Simulation summary

PET-OMat-S (machine-learned potential) run on C2TiZr [P-3m1, No. 164] finished: lowest optical phonon at the zone centre (negative if imaginary) = 132.5 cm⁻¹
r2SCAN run on Ni3PdTi8 [P4/mmm, No. 123] finished: reflectance (450 nm) = 50 %, reflectance (550 nm) = 59 %, reflectance (633 nm) = 60 %, reflectance (650 nm) = 60 %
PBEsol run on NiSn2 [Pnnm, No. 58] finished: lowest optical phonon at the zone centre (negative if imaginary) = 59.98 cm⁻¹
r2SCAN run on Ge3Ir5La2 [Ibam, No. 72] finished: colour CIELAB (L*) = 76, colour CIELAB (a*) = 2, colour CIELAB (b*) = 5, colour CIELAB (C*) = 5
TPSS run on GeLiPdSc(1 1 0) slab [F-43m, No. 216], 6.6 Å thin film finished: calculated band gap = 0.00 eV
HSE06 run on BaCd2CoF8 [P2/m, No. 10] finished: sizes of the largest moments within atomic spheres (Co) = 2.67 μB
r2SCAN and r2SCAN+rVV10 run on NaSmTe2 [R-3m, No. 166] finished: static dielectric constant = 14.8
HSE06 run on P3Ru [P-1, No. 2] finished: calculated band gap = 1.93 eV
PBEsol run on Cd2Zn2S3Se [P3m1], neutral Xe interstitial, 32-atom cell, from the pure elements finished: formation energy = 5.04 eV
r2SCAN + SOC run on RbS4Sb2 [P-1, No. 2] finished: r2SCAN gap with the coupling = 1.43 eV
r2SCAN run on Cu3Sb2 [Ibam, No. 72] finished: wavelength (dip in reflectance) = 500 nm, reflectance (dip in reflectance) = 53 %
r2SCAN run on Mg3Ag13 [P4mm] finished: bulk modulus = 92 GPa
r2SCAN+U and HSE06 run on Ca2MnO4 [I41/acd] finished: static dielectric constant = 21.6
r2SCAN and r2SCAN+rVV10 run on C2H4AgN5O5 [Cc, No. 9] finished: highest polar longitudinal frequency = 3460 cm-1
r2SCAN+rVV10 run on MnIn2SbSe6 [C2/c] finished: states at the Fermi level = 0.30 per eV per atom
r2SCAN+U run on Fe2MgO8P2 [P1, No. 1] finished: magnetic moment = 0.00 μB per atom